First-principles data

formula & functional & remark & result \\
\hline
a-Hf$_{0.7}$Cu$_{0.3}$ & DFT-r2SCAN & a learned potential made the glass; this method failed its lab check & total thermal conductivity (600 K) 8.65 W/(m K) \\
a-B$_{38}$Ni$_{50}$Ta$_{12}$ & DFT-r2SCAN & a learned potential made the glass; this method failed its lab check & total thermal conductivity (100 K) 1.78 W/(m K); total thermal conductivity (150 K) 2.55 W/(m K); total thermal conductivity (200 K) 3.28 W/(m K); total thermal conductivity (250 K) 4.00 W/(m K); total thermal conductivity (400 K) 6.07 W/(m K); total thermal conductivity (500 K) 7.42 W/(m K) \\
a-B$_{17}$Si$_{13}$W$_{70}$ & DFT-r2SCAN & a learned potential made the glass; this method failed its lab check & total thermal conductivity (600 K) 9.35 W/(m K) \\
amorphous Ta77Si23 & DFT-r2SCAN & a learned potential made the glass; this method failed its lab check & total thermal conductivity (600 K) 8.69 W/(m K) \\